DFT results

Formula; Theory; Remark; Result
Fm3̄m PbSe(111)/R3̄m Bi₂Te₃(0001); r2SCAN+rVV10; -; "work of separation 0.342 J/m^2; smallest cross-interface atomic separation 3.47 Å; interfacial dipole -0.189 eV"
Pm-3m ScPd3(100) on P21/c Co2Al9(001); r2SCAN+rVV10; -; "work of separation 5.12 J/m^2; smallest cross-interface atomic separation 2.49 Å; ΔΦ (ScPd₃ relative to Co₂Al₉) 0.62 eV"
Cmc2₁ Ag₂GeS₃(100)/Pm3̄m Ca₃PN(110); r2SCAN+rVV10; -; "work of separation 1.10 J/m^2; smallest cross-interface atomic separation 2.45 Å; interfacial dipole 2.63 eV"
F4̄3m ZnSe(110)/Fm3̄m PbSe(100); r2SCAN+rVV10; -; "work of separation 0.303 J/m^2; smallest cross-interface atomic separation 2.50 Å; interfacial dipole 0.570 eV"
P6₃/mmc AuSn(0001)/Pmc2₁ AlGaN₂(100) [wurtzite (11-20)]; r2SCAN+rVV10; this method failed a lab check: work of separation; work of separation 1.47 J/m^2
Pm3̄m LaZn(100)/Fm3̄m NdSe(100); r2SCAN+rVV10; -; "work of separation 1.46 J/m^2; smallest cross-interface atomic separation 2.61 Å; ΔΦ (LaZn relative to NdSe) 1.48 eV"
C2/m CuAl(001)/Fm3̄m VN(100); r2SCAN+rVV10; -; "work of separation 2.29 J/m^2; smallest cross-interface atomic separation 1.93 Å; ΔΦ (CuAl relative to VN) 0.279 eV"
Ir(111)/β-gallia-structured Al₂O₃(100) stack; r2SCAN+rVV10; this method failed a lab check: a work of adhesion's change between two substrates; "work of separation 0.70 J/m^2; work of adhesion Wad (at most 2γ_metal) 0.70 J/m^2; θc 139 °"
RuAl(110)/corundum-structured Al₂O₃(011̄2) stack; r2SCAN+rVV10; this method failed a lab check: a work of adhesion's change between two substrates; "work of separation 1.35 J/m^2; work of adhesion Wad (at most 2γ_metal) 1.35 J/m^2; θc 120 °"
I4/mmm In(110) on Pa-3 SrN2O6(100); r2SCAN+rVV10; this method failed a lab check: work of separation; work of separation 0.200 J/m^2
P6₃/mmc MoS₂(0001)/P4₂/mnm MnO₂(110); r2SCAN+rVV10; -; "work of separation 0.435 J/m^2; smallest cross-interface atomic separation 3.01 Å; interfacial dipole -1.68 eV"
Co(0001)/Li-terminated LiAlO₂(101) stack; r2SCAN+rVV10; this method failed a lab check: a work of adhesion's change between two substrates; "work of separation 0.75 J/m^2; work of adhesion Wad (at most 2γ_metal) 0.75 J/m^2; θc 135 °"
P4/mmm TiAl(001)/Cmcm CaTi₂O₄(001); r2SCAN+rVV10; -; "work of separation 3.01 J/m^2; smallest cross-interface atomic separation 1.90 Å; ΔΦ (TiAl relative to CaTi₂O₄) 1.77 eV"
Na(110)/NiGe(210) stack; r2SCAN+rVV10; -; "work of separation 1.53 J/m^2; work of adhesion Wad (at most 2γ_metal) 0.53 J/m^2; θc 0 °; interface spacing 1.67 Å"
Rh(111)/Ta₂O₅(110) stack; r2SCAN+rVV10; this method failed a lab check: a work of adhesion's change between two substrates; "work of separation 1.46 J/m^2; work of adhesion Wad (at most 2γ_metal) 1.46 J/m^2; θc 117 °"
P2₁/c Pt₅Se₄(001)/C2/m Y₂Si₂O₇(010); r2SCAN+rVV10; this method failed a lab check: work of separation; work of separation 0.64 J/m^2
P6₃/mmc Er(0001)/P6₃mc AlN(0001)B, coincidence cell 2; r2SCAN+rVV10; this method failed a lab check: work of separation; work of separation 3.47 J/m^2
P3̄m1 SrZn₂P₂(101̄1)/P4₂/mnm SnO₂(100); r2SCAN+rVV10; -; "work of separation 0.856 J/m^2; smallest cross-interface atomic separation 2.09 Å; interfacial dipole -1.91 eV"
R3̄m MgCN₂(112̄0)/Pnma GeS(100); r2SCAN+rVV10; -; "work of separation 0.37 J/m^2; smallest cross-interface atomic separation 2.91 Å; interfacial dipole 0.18 eV"
P6/mmm VB₂(101̄2)/P2/c YTaO₄(111̄), coincidence cell 2; r2SCAN+rVV10; this method failed a lab check: work of separation; work of separation 1.80 J/m^2
Ia3̄ Lu₂O₃(110)/P3̄m1 La₂O₃(0001); r2SCAN+rVV10; -; "work of separation 1.41 J/m^2; smallest cross-interface atomic separation 2.09 Å; interfacial dipole -0.310 eV"
R3̄c InF₃(011̄2)/I4̄2d AgAlTe₂(101); r2SCAN+rVV10; -; "work of separation 0.989 J/m^2; smallest cross-interface atomic separation 1.74 Å; interfacial dipole -0.751 eV"
Im3̄m Nb(110)/Pnnm FeSe₂(101); r2SCAN+rVV10; this method failed a lab check: work of separation; work of separation 2.80 J/m^2
Fm3̄m Cu(110)/R3m RbIO₃(112̄0); r2SCAN+rVV10; this method failed a lab check: work of separation; work of separation 0.80 J/m^2